Formula, Space group, Method, Result
trigonal Sc₂YN₃, P-3m1, SevenNet-l3i5 (machine-learned potential), unit cell volume (Z = 1) 75.70 Å³; volume per atom 12.62 Å³
trigonal Ti₂SiMoC₄, P3m1, MACE-MPA-0 (machine-learned potential), volume of the conventional unit cell (Z = 2) 198.6 Å³; volume per atom 12.41 Å³
rhombohedral LuAu₃Al₇, R-3c, r2SCAN, conventional cell volume (hexagonal axes) 1163 Å³; number of atoms in the cell 66
rhombohedral YGaO₃, R-3c, revPBE, unit-cell volume (hexagonal axes) 350.8 Å³; number of formula units Z 6
CuAl2-type FeSn₂, -, r2SCAN, unit cell volume 230.6 Å³; number of formula units Z 4
hexagonal BaSrHf₂S₆, P-6m2, PET-OMAD-S (machine-learned potential), unit cell volume 237.0 Å³; number of formula units Z 1; volume per atom 23.70 Å³
monoclinic Ba₂In₂Bi₂As, C2/m, r2SCAN+rVV10, cell volume V 467.2 Å³; number of formula units Z 2
monoclinic PbSb₂O₆, C2/m, MACE-MPA-0 (machine-learned potential), unit cell volume (Z = 2) 285.2 Å³; volume per atom 15.85 Å³